DFT results

| Formula | Space group | Theory | Cell volume [Å³] | Number of atoms in the cell |
|---|---|---|---|---|
| tetragonal Ga₂Al₂AsSb₃ | P4̄m2, tetragonal | DFT-PBE | 229.6 | 8 |